Q: What does PBEsol give for Ti$_{2}$VSi$_{3}$ (space group #38)?
A: The min. optical phonon freq. at Γ (imag. as negative) is 151.5 1/cm.

Task: estimate the PBEsol result for Zr$_{2}$PdAu$_{3}$ (space group #99).
Answer: average volume per atom 17.9 Å³ per atom

Q: What does r2SCAN+rVV10 give for Na$_{2}$InAlGe$_{4}$ (space group #9) (temperature: 300)?
A: The r2SCAN-BTE phonon thermal conductivity at 300 K, maximised over all directions is 1.08 W m-1 K-1, the average LTC at 300 K excluding isotope scattering, from r2SCAN Boltzmann transport calculations is 0.98 W m-1 K-1, the four-phonon scattering fraction for heat-carrying modes at 300 K from the Boltzmann transport equation with r2SCAN is 18.3 %, the κ-weighted median phonon MFP (r2SCAN, BTE, 300 K) is 14.7 nm, the lattice thermal conductivity κ$_{a}$ at 300 K from r2SCAN BTE calculations is 1.07 W m-1 K-1 and the lattice thermal cond. κ$_{latt}$ ∥ b (T = 300 K, r2SCAN, Boltzmann eq.) is 0.92 W m-1 K-1.

Q: What does HSE06 give for CaFeO$_{3}$ (space group #167)?
A: The calculated band gap in one spin channel is 2.39 eV.